CdI2-type VCl₂ [P-3m1]
functional: DFT-PBE
unit cell volume (3 atoms): 74.19 Å³
volume per atom: 24.73 Å³

CrNaSe₂ [P-3m1]
functional: optPBE-vdW
unit-cell volume: 84.90 Å³
number of formula units Z: 1